First-principles data

We ran r2SCAN+rVV10 on SbF$_{4}$ [P2$_{1}$/c, no. 14] and found that its energy above the ground-state hull is 0.0 meV atom⁻¹, its cohesive energy of the solid is 3.77 eV atom⁻¹, its theoretical density is 4.35 g cm⁻³ and its spin-orbit-corrected formation energy per atom is -2.494 eV atom⁻¹.
When MgCoF$_{5}$ [C2/c, no. 15] is calculated with r2SCAN+U, the energy above the ground-state hull is 37 meV atom⁻¹ and the theoretical density is 3.54 g cm⁻³.
We ran r2SCAN+rVV10 on Ba$_{4}$AsI$_{5}$ [C2/m, no. 12] and found that its energy above the ground-state hull is 53 meV atom⁻¹, its cohesive energy of the solid is 3.83 eV atom⁻¹, its theoretical density is 4.40 g cm⁻³ and its spin-orbit-corrected formation energy per atom is -1.894 eV atom⁻¹.
We ran r2SCAN+U+rVV10 on CaCr$_{2}$F$_{12}$ [P$\bar{1}$, no. 2] and found that its energy above the ground-state hull is 0.0 meV atom⁻¹ and its theoretical density is 3.17 g cm⁻³.
When silver tellurite [C2/m, no. 12] is calculated with r2SCAN+rVV10, the energy above the ground-state hull is 99 meV atom⁻¹, the cohesive energy of the solid is 3.51 eV atom⁻¹, the theoretical density is 5.88 g cm⁻³ and the spin-orbit-corrected formation energy per atom is -0.606 eV atom⁻¹.
We ran r2SCAN+U on Li$_{4}$SnVO$_{6}$ [C2, no. 5] and found that its energy above the ground-state hull is 59 meV atom⁻¹, its theoretical density is 4.38 g cm⁻³ and its spin-orbit-corrected formation energy per atom is -2.262 eV atom⁻¹.
When Ba3OTe2 [Pnma] is calculated with r2SCAN+rVV10, the energy above the ground-state hull is 47 meV atom⁻¹, the cohesive energy of the solid is 4.76 eV atom⁻¹, the theoretical density is 5.20 g cm⁻³ and the spin-orbit-corrected formation energy per atom is -2.333 eV atom⁻¹.
When MnScInBr6 [P312] is calculated with r2SCAN+U+rVV10, the energy above the ground-state hull is 32 meV atom⁻¹ and the theoretical density is 4.02 g cm⁻³.
We ran r2SCAN on La6HgGe2S14 [P3] and found that its energy above the ground-state hull is 0.0 meV atom⁻¹, its cohesive energy of the solid is 4.99 eV atom⁻¹, its theoretical density is 4.90 g cm⁻³ and its spin-orbit-corrected formation energy per atom is -1.813 eV atom⁻¹.
We ran r2SCAN+U on fresnoite-type Rb$_{2}$V$_{3}$O$_{8}$ and found that its energy above the ground-state hull is 0.0 meV atom⁻¹ and its theoretical density is 3.38 g cm⁻³.
We ran r2SCAN on CsNpF$_{5}$ [C2/c, no. 15] and found that its energy above the ground-state hull is 66 meV atom⁻¹, its cohesive energy of the solid is 5.06 eV atom⁻¹, its theoretical density is 4.04 g cm⁻³ and its spin-orbit-corrected formation energy per atom is -3.708 eV atom⁻¹.
When Ca2Ti2SnO8 [C2/m] is calculated with r2SCAN, the energy above the ground-state hull is 41 meV atom⁻¹, the cohesive energy of the solid is 6.08 eV atom⁻¹, the theoretical density is 4.19 g cm⁻³ and the spin-orbit-corrected formation energy per atom is -3.040 eV atom⁻¹.
When SrPaMo2O8 [I-4] is calculated with r2SCAN+U, the energy above the ground-state hull is 177 meV atom⁻¹, the theoretical density is 6.71 g cm⁻³ and the spin-orbit-corrected formation energy per atom is -2.756 eV atom⁻¹.
When CsAu3Te2 [P-3m1] is calculated with r2SCAN+rVV10, the energy above the ground-state hull is 42 meV atom⁻¹, the cohesive energy of the solid is 3.25 eV atom⁻¹, the theoretical density is 8.15 g cm⁻³ and the spin-orbit-corrected formation energy per atom is -0.350 eV atom⁻¹.
We ran r2SCAN on Ac$_{4}$TiO$_{4}$Se$_{4}$ [C2/m, no. 12] and found that its energy above the ground-state hull is 41 meV atom⁻¹, its cohesive energy of the solid is 6.06 eV atom⁻¹, its theoretical density is 7.06 g cm⁻³ and its spin-orbit-corrected formation energy per atom is -2.964 eV atom⁻¹.
We ran r2SCAN+rVV10 on Rb$_{2}$TaBr$_{6}$ [Fm$\bar{3}$m, no. 225] and found that its energy above the ground-state hull is 0.0 meV atom⁻¹, its cohesive energy of the solid is 3.61 eV atom⁻¹ and its theoretical density is 4.80 g cm⁻³.
When Sn$_{5}$F$_{12}$ [P2$_{1}$/c, no. 14] is calculated with r2SCAN, the energy above the ground-state hull is 8 meV atom⁻¹, the cohesive energy of the solid is 4.09 eV atom⁻¹, the theoretical density is 4.81 g cm⁻³ and the spin-orbit-corrected formation energy per atom is -2.497 eV atom⁻¹.
When BaF$_{4}$ [R$\bar{3}$m, no. 166] is calculated with r2SCAN, the energy above the ground-state hull is 12 meV atom⁻¹, the cohesive energy of the solid is 3.63 eV atom⁻¹ and the theoretical density is 5.04 g cm⁻³.
We ran r2SCAN+U+rVV10 on V$_{2}$Cl$_{3}$F [C2/m, no. 12] and found that its energy above the ground-state hull is 52 meV atom⁻¹ and its theoretical density is 2.98 g cm⁻³.
When CsCuInCl6 [C2] is calculated with r2SCAN+rVV10, the energy above the ground-state hull is 51 meV atom⁻¹, the cohesive energy of the solid is 3.15 eV atom⁻¹ and the theoretical density is 3.15 g cm⁻³.
We ran r2SCAN on Ba$_{2}$YCu$_{2}$F$_{11}$ [P3$_{2}$, no. 145] and found that its energy above the ground-state hull is 56 meV atom⁻¹, its cohesive energy of the solid is 4.96 eV atom⁻¹ and its theoretical density is 5.02 g cm⁻³.
When Rb$_{4}$InI$_{5}$ [I4, no. 79] is calculated with r2SCAN+rVV10, the energy above the ground-state hull is 18 meV atom⁻¹, the cohesive energy of the solid is 2.78 eV atom⁻¹, the theoretical density is 3.84 g cm⁻³ and the spin-orbit-corrected formation energy per atom is -1.440 eV atom⁻¹.
When C$_{8}$H$_{6}$Br$_{2}$O$_{4}$ [P2$_{1}$/c, no. 14] is calculated with r2SCAN+rVV10, the energy above the ground-state hull is 362 meV atom⁻¹, the cohesive energy of the solid is 4.76 eV atom⁻¹ and the theoretical density is 2.41 g cm⁻³.
We ran r2SCAN+U+rVV10 on RbLiMnCl4 [P21/m] and found that its energy above the ground-state hull is 82 meV atom⁻¹ and its theoretical density is 2.83 g cm⁻³.
We ran r2SCAN+U on Ge$_{2}$VO$_{6}$ [C2/c, no. 15] and found that its energy above the ground-state hull is 97 meV atom⁻¹ and its theoretical density is 4.28 g cm⁻³.
When Ca$_{2}$Fe$_{3}$Sb(PO$_{4}$)$_{6}$ [R3, no. 146] is calculated with r2SCAN+U, the energy above the ground-state hull is 9 meV atom⁻¹, the theoretical density is 3.35 g cm⁻³ and the spin-orbit-corrected formation energy per atom is -2.442 eV atom⁻¹.
When Dy$_{2}$Co$_{7}$B$_{3}$ [P6/mmm, no. 191] is calculated with r2SCAN, the energy above the ground-state hull is 33 meV atom⁻¹, the theoretical density is 9.31 g cm⁻³ and the net magnetisation without the 4f contribution is 5.65 μB per formula unit.
When LAO [Cmcm, no. 63] is calculated with r2SCAN, the energy above the ground-state hull is 50 meV atom⁻¹, the cohesive energy of the solid is 6.78 eV atom⁻¹ and the theoretical density is 4.80 g cm⁻³. When LaAlO3 (perovskite, R-3c) is measured, the density is 6.532 g/cm³ (from unit-cell volume).
When LiRaPO4 [P31c] is calculated with r2SCAN, the energy above the ground-state hull is 0.0 meV atom⁻¹, the cohesive energy of the solid is 5.43 eV atom⁻¹, the theoretical density is 5.28 g cm⁻³ and the spin-orbit-corrected formation energy per atom is -2.890 eV atom⁻¹.
When C$_{10}$H$_{12}$BN$_{3}$O$_{2}$ [Pc, no. 7] is calculated with r2SCAN+rVV10, the energy above the ground-state hull is 203 meV atom⁻¹, the cohesive energy of the solid is 4.97 eV atom⁻¹ and the theoretical density is 1.50 g cm⁻³.
We ran r2SCAN+U on NaMo$_{2}$O$_{2}$(PO$_{4}$)(P$_{2}$O$_{7}$) [P2$_{1}$/c, no. 14] and found that its energy above the ground-state hull is 0.0 meV atom⁻¹ and its theoretical density is 3.43 g cm⁻³.
When VSBr [P2$_{1}$/m, no. 11] is calculated with r2SCAN+rVV10, the energy above the ground-state hull is 6 meV atom⁻¹, the cohesive energy of the solid is 4.37 eV atom⁻¹ and the theoretical density is 4.15 g cm⁻³.